{"formula": "SnVPtS6", "sg": "No. 8", "xc": "r²SCAN+D3(BJ)", "remark": "another spin order may be lower", "total magnetic moment [μB per formula unit]": 1.00}
{"formula": "Li4Au2InSn", "sg": "No. 115", "xc": "r²SCAN", "total magnetic moment per formula unit [μB]": 0.00}
{"formula": "IrCo2Ni", "sg": "P3m1", "xc": "PBEsol", "remark": "another spin order may be lower", "magnetic moment [μB/formula unit]": 4.19}
{"formula": "Sr3LaCr2Mo2O12", "sg": "No. 6", "xc": "r²SCAN+U", "net magnetic moment [μB per formula unit]": 3.0}
{"formula": "Sr2MnVO6", "sg": "P4/mmm", "xc": "PBE", "remark": "another spin order may be lower", "total spin moment [μB per formula unit]": 2.84}
{"formula": "Cs2Zn3TeS3", "sg": "P21/c", "xc": "HSEsol", "net moment per formula unit [μB]": 0.00}
{"formula": "VWSSe3", "sg": "No. 156", "xc": "optB86b-vdW", "remark": "another spin order may be lower", "magnetic moment per formula unit [μB]": 0.85}
{"formula": "Ca4CoNiO6", "sg": "No. 12", "xc": "HSE06", "remark": "another spin order may be lower", "magnetic moment per formula unit [μB]": 1.00}
{"formula": "Hg4SiS6", "sg": "Cc", "xc": "HSE06", "net magnetic moment [μB per formula unit]": 0.00}
{"formula": "ZnLa2MnO6", "sg": "R-3", "xc": "optPBE-vdW", "remark": "other calculations of this phase find no net moment", "total magnetic moment [μB/formula unit]": 3.0}
{"formula": "NpIr2Si2", "sg": "No. 129", "xc": "r²SCAN", "remark": "not the ground state", "magnetic moment [μB per formula unit]": 3.65}
{"formula": "La3Pd4", "sg": "R-3", "xc": "r²SCAN", "net magnetic moment [μB per formula unit]": 0.00}
{"formula": "Sr4MoWO8", "sg": "No. 65", "xc": "PBEsol", "remark": "another spin order may be lower", "magnetic moment [μB/formula unit]": 1.15}
{"formula": "Co3Cu4Pt", "sg": "No. 156", "xc": "PBE", "remark": "another spin order may be lower", "net magnetic moment [μB per formula unit]": 4.84}
{"formula": "Mg4InGa3Sb4Se4", "sg": "No. 156", "xc": "r²SCAN+rVV10", "net magnetic moment [μB/formula unit]": 0.00}
{"formula": "Li2IBr", "sg": "R-3m", "xc": "r²SCAN+rVV10", "magnetic moment per formula unit [μB]": 0.00}